Simulation summary

HSE06 gives Sr2Pd3 in Immm a unit cell volume of 236.8 Å³, a number of formula units Z of 2 and a volume per atom of 23.68 Å³.

revPBE gives SrAg<sub>2</sub>Al<sub>2</sub> in I4/mmm a conventional cell volume of 234.2 Å³ and a number of formula units Z of 2.

r²SCAN predicts that Hf<sub>5</sub>Zr<sub>4</sub>N<sub>10</sub> in P6<sub>3</sub>/mmc has a cell volume (38 atoms) of 455.2 Å³.

r²SCAN gives HfAuIn in P6<sub>3</sub>mc a unit-cell volume (6 atoms) of 124.3 Å³.

r²SCAN gives Rb<sub>7</sub>LiGe<sub>6</sub>Si<sub>2</sub> in Pa-3 a cell volume (64 atoms) of 2220 Å³.

r²SCAN gives Na<sub>2</sub>MgSi in P6<sub>3</sub>/mmc a unit cell volume (Z = 2) of 188.2 Å³.

PBEsol predicts that ordered Ge<sub>0.5</sub>Si<sub>0.5</sub>S<sub>2</sub> in I-4 has a unit cell volume (12 atoms) of 270.2 Å³.

HSE06+D3 gives gallium(II) sulfide in P2/m a conventional cell volume (Z = 8) of 338.7 Å³.

r²SCAN predicts that Nb2WCo4Cu in Pmmm has a cell volume V (Z = 1) of 101.9 Å³.

PBEsol gives Al<sub>3</sub>As<sub>2</sub>Sb in Imm2 a cell volume V of 297.6 Å³ and a number of formula units Z of 2.

PBEsol predicts that cubic antiperovskite rubidium auride oxide has a unit cell volume (5 atoms) of 164.3 Å³.

PBE predicts that B2 rhodium aluminide has a cell volume (2 atoms) of 27.11 Å³.

HSE06 gives zinc-blende AlP in F-43m a unit cell volume of 164.5 Å³, a number of formula units Z of 4 and a volume per atom of 20.56 Å³.

r²SCAN predicts that MgZn2O3 in I4/mmm has a unit cell volume of 115.3 Å³ and a number of atoms in the cell of 12.

PET-OMat-S (machine-learned potential) gives KScBiTaO<sub>6</sub> in P4mm a cell volume (Z = 1) of 161.2 Å³.

r2SCAN+rVV10 gives α-Pb<sub>2</sub>BiVO<sub>6</sub> a unit-cell volume of 1281 Å³ and a number of atoms in the cell of 80.

PBE+U predicts that AgNiGe<sub>2</sub>O<sub>6</sub> in C2/c has a cell volume (40 atoms) of 490.4 Å³.

HSE06 gives RaNaSF in P4/nmm a conventional cell volume of 191.9 Å³ and a number of atoms in the cell of 8.

r2SCAN+rVV10 gives Si<sub>4</sub>As<sub>2</sub>O<sub>11</sub> in P3m1 a cell volume (Z = 1) of 267.6 Å³ and a volume per atom of 15.74 Å³.

SevenNet-0 (machine-learned potential) predicts that rock-salt titanium carbide in Fm-3m has a cell volume (8 atoms) of 81.48 Å³ and a volume per atom of 10.18 Å³.

HSE06 gives Ta3NbRu2 in Amm2 a volume of the conventional unit cell of 196.6 Å³ and a number of formula units Z of 2.

HSE06 predicts that YZr2Ni in P4mm has a cell volume of 87.55 Å³ and a number of atoms in the cell of 4.

optB88-vdW predicts that CoNi<sub>5</sub> in P4/mmm has a volume of the unit cell (Z = 1) of 64.77 Å³ and a volume per atom of 10.80 Å³.

r²SCAN predicts that Hf<sub>6</sub>Rh<sub>3</sub>Au<sub>4</sub>Sn<sub>7</sub> in R3 has a cell volume (hexagonal axes, Z = 3) of 1351 Å³.